First-principles data

Calculations on Y₄N₂STe₂ [C2/m, No. 12] with HSE06 yield a shortest distance from Y to its first shell of neighbours of 2.130 Å and a longest distance from Y to its first shell of neighbours of 2.334 Å.